Calculated properties

crystal; symmetry; method; remark; result
CeRu2Si2; I4/mmm; r2SCAN meta-GGA; -; "volume of the unit cell (10 atoms) 171.5 Å³; volume per atom 17.15 Å³"
Pt4Ni; I4/m; SevenNet-l3i5 (machine-learned potential); -; "volume of the unit cell 147.7 Å³; number of atoms in the cell 10"
LaCo2GeSi; I4mm; PET-OMAD-S (machine-learned potential); -; volume of the unit cell (Z = 2) 160.2 Å³
rocksalt silver monochloride; -; r2SCAN meta-GGA; -; "volume of the unit cell 170.5 Å³; number of formula units Z 4; volume per atom 21.31 Å³"
Mg5In4; I4/mmm; r2SCAN meta-GGA; -; volume of the unit cell (Z = 2) 415.4 Å³
SnSi2O6; C222; PET-OMat-S+D3(BJ) (machine-learned potential); -; "volume of the unit cell 291.9 Å³; number of atoms in the cell 18"
Ca4Zr3O10; I4/mmm; PET-OMat-S (machine-learned potential); -; "volume of the unit cell 487.5 Å³; number of atoms in the cell 34"
AlB3N2P2; P21/m; PET-MAD-S 1.6+D3(BJ) (machine-learned potential); -; "volume of the unit cell 210.0 Å³; number of atoms in the cell 16"
Lu2C3N6; R-3c; r2SCAN meta-GGA; -; "volume of the unit cell (hexagonal axes, Z = 6) 1003 Å³; volume per atom 15.19 Å³"
SnIrBr5; P21; r2SCAN meta-GGA; -; "volume of the unit cell (Z = 2) 485.9 Å³; volume per atom 34.71 Å³"
Zr4W3Re5; R-3m; r2SCAN meta-GGA; -; "volume of the unit cell (hexagonal axes) 1282 Å³; number of atoms in the cell 72"
Zn2Pb3SnS6; P3m1; DFT (PBEsol); -; "volume of the unit cell 263.2 Å³; number of formula units Z 1"
zinc-blende CdSe; F-43m; r2SCAN meta-GGA; -; volume of the unit cell (Z = 4) 230.9 Å³
Cd2Si2Sb3P; C2; HSE06 hybrid DFT; -; "volume of the unit cell 443.0 Å³; number of formula units Z 2"
BaCaMg; I4mm; HSE06 hybrid DFT; -; "volume of the unit cell 257.8 Å³; number of atoms in the cell 6"
Mn5O9F; P1; r²SCAN+U+rVV10; -; "volume of the unit cell (15 atoms) 160.2 Å³; volume per atom 10.68 Å³"
AuAg2Sn; P4/mmm; DFT-LDA; -; "volume of the unit cell 70.72 Å³; number of formula units Z 1"
Hf3RhCoCuAl3; P-6; r2SCAN meta-GGA; -; "volume of the unit cell 143.4 Å³; number of formula units Z 1"
CsZr16Se18; Pmm2; r2SCAN meta-GGA; -; "volume of the unit cell 1555 Å³; number of atoms in the cell 70"
Fe3In2; R-3m; DFT (PBEsol); -; "volume of the unit cell (hexagonal axes) 457.4 Å³; number of formula units Z 6"
dimanganese phosphide; P63/mmc; vdW-DF-C09; doubtful: it relaxed to a cell whose proportions differ from the given one's by over 8%; volume of the unit cell (Z = 2) 66.44 Å³
U2ScB6C3; P6/mmm; r2SCAN meta-GGA; -; "volume of the unit cell 126.6 Å³; number of formula units Z 1"
NbAgCo4; F-43m; HSE06 hybrid DFT; doubtful; "volume of the unit cell 331.1 Å³; number of formula units Z 4"
NbAu2Zn3; P4/mmm; MACE-MPA-0 (machine-learned potential); -; "volume of the unit cell 96.35 Å³; number of atoms in the cell 6"